- Ti8C3N2 (space group C2/m): r2SCAN C46 -3.9 GPa
- Nb2VW (space group Fm-3m, cubic): r2SCAN bare plasma frequency ωpl 5.07 eV, square root of the mean-square Fermi velocity 4.18 ×10⁵ m/s, interconnect figure of merit ρλ 9.04 ×10⁻¹⁶ Ω m²
- KDyMgCl6 (space group P-31c, trigonal): r²SCAN+rVV10 enthalpy of formation -2.5 eV per atom
- La2Pt4AgP3 (space group P-4m2, tetragonal): r2SCAN reflectance trough wavelength 720 nm, reflectance R(λ_dip) 39 %
- alpha-TiNI (space group Pmmn, orthorhombic), at 600 K: r²SCAN+rVV10 median heat-carrier MFP 10 nm, median group speed of heat-conducting phonon modes 2.8 km s⁻¹, median τ of heat-carrying phonons 4.5 ps
- Na2PdF6 (space group P-3m1): HSE06 volume per atom 13 Å³/atom
- FeCo4Al5 (space group P4/mmm): r2SCAN (remark: metallic, and in good metals electrons carry most of the heat) ratio of bulk to shear moduli (K/G) 1.35, longitudinal speed of sound 7.33 km s⁻¹, shear sound velocity 4.48 km s⁻¹, average sound speed v_avg 4.94 km s⁻¹, ΘD 650 K, minimum lattice contribution to the thermal conductivity 1.8 W/(m K)
- CuMnIn4S8 (space group R3m, rhombohedral): r2SCAN (remark: without LO-TO splitting) highest Γ-point phonon frequency 369 cm⁻¹
- Mg2Pd8Al (space group C2/m, monoclinic): r2SCAN optical dielectric constant (real part, 633 nm) -7.4, imaginary part of the dielectric function at 633 nm 19
- NbCo3 (space group Pmmn): PBEsol+DMFT largest screened d-shell local moment in the paramagnetic phase 0.353 μ_B, maximum short-time (τ = 0) d-shell moment 1.739 μ_B, effective mass enhancement 1.573
- C12H7FO3 (space group P-1, triclinic): r²SCAN+rVV10 shifted to the HSE06 gap direct absorption edge (α = 1 μm⁻¹) 3.69 eV, theoretical absorption edge offset above Eg 0.25 eV, direct absorption edge (α = 10 μm⁻¹) 3.70 eV, direct absorption coefficient at 589 nm 0.00 per μm, η_max of an ideal 0.5 μm thick solar cell (direct transitions only) 0.5 %
- In0.1875Al0.125Ga0.6875P/In0.3125Ga0.6875As0.6875P0.3125 on a (001) GaAs substrate: HSE06+SOC Ec(In0.3125Ga0.6875As0.6875P0.3125) - Ec(In0.1875Al0.125Ga0.6875P) -0.255 eV, Ev(In0.1875Al0.125Ga0.6875P) - Ev(In0.3125Ga0.6875As0.6875P0.3125) -0.390 eV, theoretical Eg(In0.1875Al0.125Ga0.6875P) 1.889 eV, theoretical Eg(In0.3125Ga0.6875As0.6875P0.3125) 1.244 eV
- V6NiAs (space group Pm-3, cubic): r2SCAN V 3d contribution to N(EF) in states per eV per V atom 0.90, Ni 3d contribution to N(EF) in states per eV per Ni atom 0.42, As 4s contribution to N(EF) in states per eV per As atom 0.020, As 4p contribution to N(EF) in states per eV per As atom 0.13
- SrMg2BiSb (space group P3m1, trigonal): r²SCAN+SOC (remark: The undoped crystal's own electrons and holes change the coefficient by 10 μV/K or more up to 10¹⁸ per cm³ at 900 K, and the second set's often at heavier doping and lower temperature too. Those values hang on the gap, and on giving electrons and holes the same relaxation time. r2SCAN usually makes a gap too narrow. HSE06 gives these bands a gap of 0.86 eV) 600 K conductivity-to-relaxation-time ratio (undoped) 0.0036 ×10¹⁸ per Ω m s, 900 K conductivity-to-relaxation-time ratio (undoped) 0.084 ×10¹⁸ per Ω m s
- CoAsS (space group Pmn21, orthorhombic), cobalt monovacancy (V_Co), in the growth that favours it most: r²SCAN with HSE06 band edges (remark: further charges may be stable) defect formation energy of the -1 charge state for EF at the valence band edge 2.33 eV, defect formation energy of the -2 charge state for EF at the valence band edge 2.74 eV, defect formation energy of the -3 charge state for EF at the valence band edge 4.34 eV
- ZnSn2O5 (space group Cmcm), Zn vacancy: r²SCAN with HSE06 band edges (remark: further charges may be stable) no. of unpaired electrons for defect charge +2 0.00, no. of unpaired electrons for defect charge 0 0.00, no. of unpaired electrons for defect charge -1 1, no. of unpaired electrons for defect charge -2 0.00